DFT results

1. BaIn2SiSe6 (I422): HSE06+D3 unit-cell volume (40 atoms) 1166 Å³
2. monoclinic ScCO3(OH) (C2/m, monoclinic): r²SCAN+D4 unit-cell volume 345.8 Å³, number of atoms in the cell 28, volume per atom 12.35 Å³
3. cubic Co (Fm-3m, cubic): EAM (force field) unit-cell volume 45.28 Å³, number of atoms in the cell 4
4. orthorhombic GeBi2SeTe3 (Imm2, orthorhombic): GGA-PBEsol unit-cell volume (Z = 2) 444.1 Å³
5. trigonal Sr3NiBi2O9 (P-3m1, trigonal): SevenNet-0 (machine-learned potential) unit-cell volume 217.1 Å³, number of atoms in the cell 15, volume per atom 14.47 Å³
6. trigonal Ge4Sn2S3Te3 (P3m1, trigonal): GGA-PBEsol unit-cell volume (12 atoms) 287.9 Å³, volume per atom 23.99 Å³
7. monoclinic LiNiO2 (C2/c, monoclinic): r²SCAN unit-cell volume 132.6 Å³, number of atoms in the cell 16
8. body-centered cubic Ar: rVV10 unit-cell volume (2 atoms) 68.56 Å³
9. orthorhombic Y2Ir2Cu (Immm, orthorhombic): LDA unit-cell volume 185.5 Å³, number of formula units Z 2
10. Al3SbAs2 (P3m1): GGA-PBE (remark: doubtful) unit-cell volume (Z = 1) 154.0 Å³, volume per atom 25.66 Å³
11. tetragonal Ti3Ru2Pt (P4/mmm, tetragonal): MACE-MPA-0 (machine-learned potential) unit-cell volume 90.03 Å³, number of formula units Z 1
12. cubic MgTiZn2 (Fm-3m, cubic): LDA unit-cell volume 238.8 Å³, number of formula units Z 4
13. cubic Eu2TcH6 (Fm-3m, cubic): r²SCAN unit-cell volume (Z = 4) 405.4 Å³
14. TaGe (F-43m): PBEsol+SOC unit-cell volume 194.8 Å³, number of formula units Z 4, volume per atom 24.35 Å³
15. K4CdAsP (R3m): r²SCAN unit-cell volume (hexagonal axes) 782.5 Å³, number of atoms in the cell 21, volume per atom 37.26 Å³
16. cubic VGa3 (Pm-3n, cubic): SevenNet-l3i5 (machine-learned potential) (remark: not the ground state) unit-cell volume (8 atoms) 127.0 Å³